Simulation summary

formula & space group & system & method & remark & result \\
\hline
Cs4SnGe8 & Cm & - & DFT-r2SCAN & - & D$_{calc}$ 4.11 g cm⁻³; formation energy with respect to competing phases 4 meV per atom; cohesive energy 3.06 eV atom⁻¹ \\
ZrPbTl$_{2}$S$_{4}$ & C2/c & neutral thallium antisite on the zirconium site (TlZr), 32-atom cell, from the pure elements & DFT-HSE06 & doubtful: it includes the strain energy of another functional's geometry & defect formation energy 6.20 eV \\
BiGaNi$_{2}$Hf$_{2}$ & P-4m2 & - & DFT-PBEsol & - & lowest optical-branch frequency at the BZ center (negative for an imaginary mode) 75.71 1/cm \\
MoV$_{2}$CrO$_{6}$ & R3 & - & r2SCAN+U & - & K/μ 2.51; P-wave velocity V$_{P}$ 7.82 km/s; transverse sound velocity 3.99 km/s; average speed of sound 4.47 km/s; Debye temperature 608 K; κ$_{L}$,min 1.8 W/(m K) \\
Tl4CePu3S8 & R-3m & - & r2SCAN+rVV10 & - & m$_{e}$* (DOS) 9.9 m0; effective conduction band density of states (300 K) 7.8e+20 cm⁻³; energy difference from the first conduction band to the next with the same spin 0.00 eV; energy separation to the opposite-spin conduction band minimum 0.82 eV; density-of-states mass m$_{d}$* for holes 12 m0; VB effective density of states at 300 K 1.1e+21 cm⁻³ \\
Ag$_{2}$BaGeSe$_{2}$S$_{2}$ & C2 & - & r2SCAN+rVV10 & - & occupation n_4d per Ag atom 9.8; occupied Ag 4d band centre relative to the VBM -4.29 eV; occupation n_5p per Ba atom 6.0; occupied Ba 5p band centre relative to the VBM -13.59 eV; occupation n_4s per Ge atom 1.2; occupied Ge 4s band centre relative to the VBM -11.06 eV \\
AuBaTe$_{2}$ & I-42d & - & r2SCAN+rVV10 & - & Au–Te nearest-neighbor distance 2.70 Å; Ba–Te nearest-neighbor distance 3.56 Å \\
Ba$_{2}$O$_{3}$ & I4$_{1}$/amd & - & DFT-r2SCAN & - & volume per atom 18.5 A^3/atom \\
ScI$_{3}$ (scandium iodide) & R-3 & vanadium incorporated on the scandium sublattice & r2SCAN+rVV10 with HSE06 band edges & - & (+1/0) thermodynamic transition level above the valence band edge 0.26 eV; (+1/0) thermodynamic transition level below the conduction band edge 2.78 eV; (0/-1) thermodynamic transition level above the valence band edge 1.47 eV; (0/-1) thermodynamic transition level below the conduction band edge 1.57 eV \\
Sr$_{3}$Sc$_{2}$Se$_{6}$O$_{18}$ & R-3c & - & DFT-r2SCAN & - & m$_{e}$* (DOS) 6.2 m0; effective conduction band density of states (300 K) 3.9e+20 cm⁻³; energy offset of the second conduction band from the first 0.00 eV; hole effective mass m$_{h}$* 24 m0; density-of-states mass m$_{d}$* for holes 17 m0; VB effective density of states at 300 K 1.8e+21 cm⁻³ \\
MoTiCrO$_{6}$ & P4$_{2}$nm & - & r2SCAN+U & - & mean vibrational wavenumber of the Cr sublattice 313 1/cm; mean vibrational wavenumber of the Ti sublattice 271 1/cm; mean vibrational wavenumber of the Mo sublattice 239 1/cm; mean vibrational wavenumber of the O sublattice 455 1/cm \\
Sr2CuNpS5 & Cmc21 & - & DFT-r2SCAN & - & energy above the convex hull 45 meV per atom; cohesive energy 4.72 eV atom⁻¹; D$_{calc}$ 5.00 g cm⁻³; formation energy with SOC -1.742 eV atom⁻¹ \\
V$_{2}$Zr$_{2}$C$_{3}$ & C2/m & double counting: fixed, bands: pbesol, kelvin: 600 & PBEsol+DMFT at 600 K with a fixed double counting & - & share of the density of states projected onto magnetic ions at the poorer gap edge in dynamical mean-field theory (0 if there is no gap or a wide band sets it) 0.00 % \\
HfLiNaCl$_{6}$ & P-31c & - & r2SCAN+rVV10 & - & average Na Bader charge 0.89 e; average Li Bader charge 0.91 e; average Hf Bader charge 2.51 e; average Cl Bader charge -0.72 e \\
Al$_{3}$GaP$_{4}$(100) slab & P-43m & top layer Al (out of GaAl), then 2 P, from the bulk band edges & DFT-HSE06 & - & surface ionization potential 5.82 eV \\
Fe$_{2}$BaTlBr$_{8}$ & P1 & - & r2SCAN+U+rVV10 shifted to the HSE06 gap & - & long-wavelength refractive index 1.94; high-frequency dielectric constant 3.75; real refractive index (589 nm) 2.11; birefringence in the long-wavelength limit 0.065; birefringence (λ = 589 nm) 0.173; photon energy hν at the 1 per micron onset of direct absorption 1.60 eV \\